Calculations on Ti₂NiAu (P4mm, No. 99) with r2SCAN yield an energy above hull (E_hull) of 83 meV per atom, a cohesive energy (E_coh) of 4.73 eV per atom, an electronic DOS g(E_F) of 0.64 per eV per atom, a γ_band of 6.08 mJ/(mol K²), a calculated density of 9.66 g/cm³ and a ΔE_f with SOC of -0.386 eV per atom.

With r2SCAN, we obtain for Ce2PtP2O (C2/m) an energy above hull (E_hull) of 11 meV per atom, a cohesive energy (E_coh) of 5.92 eV per atom, an electronic DOS g(E_F) of 0.96 per eV per atom, a γ_band of 13.62 mJ/(mol K²), a calculated density of 7.86 g/cm³ and a ΔE_f with SOC of -2.038 eV per atom.

Calculations on LaSc₂Ga₆ (P6/mmm, No. 191) with r2SCAN yield an energy above hull (E_hull) of 79 meV per atom, a cohesive energy (E_coh) of 3.83 eV per atom, an electronic DOS g(E_F) of 0.42 per eV per atom, a γ_band of 9.00 mJ/(mol K²) and a calculated density of 5.82 g/cm³.

With r2SCAN+rVV10, we obtain for TaNb3Se8 (R-3m) an energy above hull (E_hull) of 50 meV per atom, a cohesive energy (E_coh) of 5.13 eV per atom, an electronic DOS g(E_F) of 0.61 per eV per atom, a γ_band of 17.2 mJ/(mol K²), a calculated density of 6.69 g/cm³ and a ΔE_f with SOC of -0.942 eV per atom.

Calculations on Mn₂₂AlC₆ (Fm3̄m, No. 225) with r2SCAN yield an energy above hull (E_hull) of 88 meV per atom, a cohesive energy (E_coh) of 4.16 eV per atom, an electronic DOS g(E_F) of 0.61 per eV per atom, a γ_band of 42.0 mJ/(mol K²) and a calculated density of 7.07 g/cm³.

Calculations on Li₂₃Sr₆ (Fm3̄m, No. 225) with r2SCAN yield an energy above hull (E_hull) of 0.0 meV per atom, a cohesive energy (E_coh) of 1.63 eV per atom, an electronic DOS g(E_F) of 0.62 per eV per atom, a γ_band of 42.0 mJ/(mol K²) and a calculated density of 1.37 g/cm³.

Calculations on LaScW₂C₃ (Cm, No. 8) with r2SCAN yield an energy above hull (E_hull) of 106 meV per atom, a cohesive energy (E_coh) of 6.95 eV per atom, an electronic DOS g(E_F) of 0.20 per eV per atom, a γ_band of 3.36 mJ/(mol K²), a calculated density of 9.31 g/cm³ and a ΔE_f with SOC of -0.269 eV per atom.

With r2SCAN, we obtain for Sr₂AgSi (P2₁/m, No. 11) an energy above hull (E_hull) of 57 meV per atom, a cohesive energy (E_coh) of 3.14 eV per atom, an electronic DOS g(E_F) of 0.63 per eV per atom, a γ_band of 5.96 mJ/(mol K²) and a calculated density of 4.28 g/cm³.